At the HSE06 level, Co$_{2}$SiO$_{4}$ (space group Pnma, No. 62) shows a total magnetic moment of 1.50 μB per formula unit. At the r2SCAN+rVV10 level, Sr$_{3}$Pd$_{2}$ (space group I4/mmm, No. 139) shows a total magnetic moment of 0.00 μB per formula unit.